First-principles data

Task: estimate the HSE06 hybrid DFT result for F as an interstitial at the interface of NiSi(100) on Si(111) (1.3×10¹⁴ per cm²) (remark: another sort of site lies lower; an idealized interface; the same calculation in r2SCAN failed its lab check).
Answer: Schottky barrier height change for electrons relative to the clean interface 0.07 eV

Task: estimate the HSE06 hybrid DFT result for Ge substituting for Si at the Er3Si5(0001)/Si(111) interface (1.3×10¹⁴ atoms/cm²) (remark: a coarse k-mesh; an idealized interface; the same calculation in r2SCAN failed its lab check).
Answer: Schottky barrier height change for electrons relative to the clean interface -0.01 eV